Simulation summary

Ca$_2$ZrIr$_4$Ge$_3$ [No. 115] by DFT-r2SCAN → average atomic basin volume of calcium from Bader analysis 13.2 Å³, average atomic basin volume of zirconium from Bader analysis 14.0 Å³, average atomic basin volume of iridium from Bader analysis 24.6 Å³, average atomic basin volume of germanium from Bader analysis 16.3 Å³
Ni$_3$RuAl$_4$ [No. 123] by DFT-r2SCAN → average atomic basin volume of nickel from Bader analysis 17.4 Å³, average atomic basin volume of ruthenium from Bader analysis 22.4 Å³, average atomic basin volume of aluminum from Bader analysis 5.7 Å³
Sc$_6$Ag$_5$Zn [No. 65] by DFT-r2SCAN → average atomic basin volume of scandium from Bader analysis 12.2 Å³, average atomic basin volume of silver from Bader analysis 27.7 Å³, average atomic basin volume of zinc from Bader analysis 24.7 Å³
NpCd11 [Pm-3m] by DFT-r2SCAN → average atomic basin volume of neptunium from Bader analysis 26.2 Å³, average atomic basin volume of cadmium from Bader analysis 22.2 Å³
CaNiCuGa$_2$ [No. 119] by DFT-r2SCAN → average atomic basin volume of calcium from Bader analysis 13.8 Å³, average atomic basin volume of nickel from Bader analysis 16.9 Å³, average atomic basin volume of copper from Bader analysis 16.5 Å³, average atomic basin volume of gallium from Bader analysis 19.3 Å³
MgInGaSe$_4$ [No. 82] by r2SCAN+rVV10 → average atomic basin volume of magnesium from Bader analysis 6.9 Å³, average atomic basin volume of indium from Bader analysis 20.8 Å³, average atomic basin volume of gallium from Bader analysis 14.6 Å³, average atomic basin volume of selenium from Bader analysis 36.6 Å³
La$_6$Ru$_2$Pd [No. 12] by DFT-r2SCAN → average atomic basin volume of lanthanum from Bader analysis 30.8 Å³, average atomic basin volume of ruthenium from Bader analysis 32.3 Å³, average atomic basin volume of palladium from Bader analysis 34.0 Å³
CaNiF4 [C2/c] by r2SCAN+U → average atomic basin volume of calcium from Bader analysis 12.2 Å³, average atomic basin volume of nickel from Bader analysis 8.9 Å³, average atomic basin volume of fluorine from Bader analysis 15.2 Å³
FeRh$_2$Pt [No. 119] by DFT-r2SCAN → average atomic basin volume of iron from Bader analysis 9.8 Å³, average atomic basin volume of rhodium from Bader analysis 14.4 Å³, average atomic basin volume of platinum from Bader analysis 16.8 Å³
NbNi15Sb4 [P4/mmm] by DFT-r2SCAN → average atomic basin volume of niobium from Bader analysis 12.2 Å³, average atomic basin volume of nickel from Bader analysis 11.5 Å³, average atomic basin volume of antimony from Bader analysis 16.4 Å³
Sc$_2$Ir$_3$Si$_4$ [No. 64] by DFT-r2SCAN → average atomic basin volume of scandium from Bader analysis 10.6 Å³, average atomic basin volume of iridium from Bader analysis 21.9 Å³, average atomic basin volume of silicon from Bader analysis 12.4 Å³
DyCd3 [Cmcm] by DFT-r2SCAN → average atomic basin volume of dysprosium from Bader analysis 18.9 Å³, average atomic basin volume of cadmium from Bader analysis 24.5 Å³
FeOF (iron oxyfluoride) [No. 4] by r2SCAN+U → average atomic basin volume of iron from Bader analysis 7.7 Å³, average atomic basin volume of oxygen from Bader analysis 13.1 Å³, average atomic basin volume of fluorine from Bader analysis 12.4 Å³
La$_2$ZnRuO$_6$ [No. 148] by DFT-r2SCAN → average atomic basin volume of lanthanum from Bader analysis 17.6 Å³, average atomic basin volume of zinc from Bader analysis 8.1 Å³, average atomic basin volume of ruthenium from Bader analysis 10.3 Å³, average atomic basin volume of oxygen from Bader analysis 11.7 Å³
LaYPd [P21/c] by DFT-r2SCAN → average atomic basin volume of lanthanum from Bader analysis 28.5 Å³, average atomic basin volume of yttrium from Bader analysis 25.0 Å³, average atomic basin volume of palladium from Bader analysis 32.2 Å³
Li$_2$Cr(PO$_4$)$_2$ [No. 9] by r2SCAN+U → average atomic basin volume of lithium from Bader analysis 3.4 Å³, average atomic basin volume of chromium from Bader analysis 6.8 Å³, average atomic basin volume of phosphorus from Bader analysis 2.8 Å³, average atomic basin volume of oxygen from Bader analysis 16.0 Å³